PBEsol predicts that NbRuSi (P-6m2) (biaxial ε_∥ = +2%, (10-10) plane) has a cell volume per atom of 15 Å^3/atom.
LDA gives Sn5C4Ge (I-4) a cell volume per atom of 17 Å^3/atom.